Simulation summary

According to r²SCAN+rVV10, Am3AsSe2 [Immm, No. 71] has a net magnetic moment μ of 3.33 μB per atom.
According to r²SCAN, Sc2RhIrGa4 [Amm2, No. 38] has an Im ε_inter at ħω = 0.5 eV of 51, an Im ε_inter at ħω = 0.75 eV of 36, an Im ε_inter at ħω = 1 eV of 28, an Im ε_inter at ħω = 1.25 eV of 22, an Im ε_inter at ħω = 1.5 eV of 18 and an Im ε_inter at ħω = 2 eV of 15.
According to r²SCAN, Ca4AuGa [C2/c, No. 15] has a visible light transmission (VLT) through a 10 nm film of 49 %, an energy width ΔE of the hyperbolic window of 0.00 eV and an avg. Im ε_inter for λ from 800 to 2500 nm of 34.
At the r²SCAN level, belovite-type NaSr3Gd(PO4)3F shows a phonon free energy Fph(50 K) of 78 meV/atom, a phonon free energy Fph(100 K) of 76 meV/atom, a phonon free energy Fph(200 K) of 65 meV/atom, a phonon free energy Fph(298 K) of 47 meV/atom, a phonon free energy Fph(600 K) of -41 meV/atom and a phonon free energy Fph(1000 K) of -211 meV/atom.